Calculated properties

chalcopyrite MgSnAs2 (space group I-42d), temperature: 300, mass of: As, mass: 121.8 by Boltzmann equation in r2SCAN+rVV10, with As's mass set to 121.8 -> share of the lattice thermal conductivity that is tunnelling between modes at 300 K by the Boltzmann equation in r2SCAN, with one element's mass changed 0.80 %, share of the heat-carrying phonons' scattering that is by four-phonon collisions at 300 K by the Boltzmann equation in r2SCAN, with one element's mass changed 13.1 %, free path beyond which half of the heat is carried at 300 K by the Boltzmann equation in r2SCAN, with one element's mass changed 378.6 nm, lattice thermal conductivity along a at 300 K by the Boltzmann equation in r2SCAN, with one element's mass changed 13.34 W/(m K), lattice thermal conductivity along b at 300 K by the Boltzmann equation in r2SCAN, with one element's mass changed 13.34 W/(m K), lattice thermal conductivity along c at 300 K by the Boltzmann equation in r2SCAN, with one element's mass changed 14.35 W/(m K)
Ba2SbBr (space group R-3m), temperature: 300, mass of: Ba, mass: 87.6 by Boltzmann equation in r2SCAN+rVV10, with Ba's mass set to 87.6 -> share of the lattice thermal conductivity that is tunnelling between modes at 300 K by the Boltzmann equation in r2SCAN, with one element's mass changed 5.13 %, share of the heat-carrying phonons' scattering that is by four-phonon collisions at 300 K by the Boltzmann equation in r2SCAN, with one element's mass changed 16.4 %, free path beyond which half of the heat is carried at 300 K by the Boltzmann equation in r2SCAN, with one element's mass changed 14.9 nm, lattice thermal conductivity along a at 300 K by the Boltzmann equation in r2SCAN, with one element's mass changed 1.71 W/(m K), lattice thermal conductivity along b at 300 K by the Boltzmann equation in r2SCAN, with one element's mass changed 1.71 W/(m K), lattice thermal conductivity along c at 300 K by the Boltzmann equation in r2SCAN, with one element's mass changed 1.07 W/(m K)